First-principles data

Cd₂YPt (space group Cmcm, #63); optB88-vdW (remark: doubtful: it includes the strain energy of another functional's geometry); formation energy: -0.66 eV per atom
Ni5SiSb (space group P4/mmm); r²SCAN; formation energy: -0.26 eV per atom
BaMg₂Zn₉ (space group R3̄m, #166); r²SCAN; plasma frequency: 4.60 eV; rms Fermi velocity: 7.48 ×10⁵ m/s; resistivity times mean free path: 18.7 ×10⁻¹⁶ Ω m²; lowest plasma frequency: 3.87 eV; highest plasma frequency: 4.93 eV; resistivity times mean free path along best axis: 16.4 ×10⁻¹⁶ Ω m²
Y₃WO₆(BO₃) (space group P6₃, #173); r²SCAN; largest shear thickness coupling k2: 5.1 %; largest clamped film e31f: 0.72 C/m²; largest harvesting figure: 3.8 GPa
Y₈P₃Te₃S (space group R3̄m, #166); r2SCAN+rVV10; resistivity times mean free path along worst axis: 76.2 ×10⁻¹⁶ Ω m²
Ag₂SnS₂Se (space group Cmc2₁, #36), (100) face, 12.2 Å thick film; vdW-DF3-opt1 (remark: doubtful: it includes the strain energy of another functional's geometry); surface energy: 0.28 J/m²
Na₃ScBr₆ (space group P3̄1c, #163); r2SCAN+rVV10; bulk over shear modulus: 2.58; longitudinal sound speed: 2.98 km/s; transverse sound speed: 1.51 km/s; mean sound speed: 1.69 km/s; Debye temperature: 163 K; minimum lattice thermal conductivity: 0.35 W/(m K)
Zr₂Pd₉Sb (space group P4/mmm, #123), recoil-free γ-ray resonance absorption by antimony-121; r²SCAN; isomer shift against InSb (Sb): 0.74 mm/s; quadrupole coupling (Sb): -2.21 mm/s; field gradient Vzz (Sb): 5.04 ×10²¹ V/m²; field gradient's asymmetry (Sb): 0.00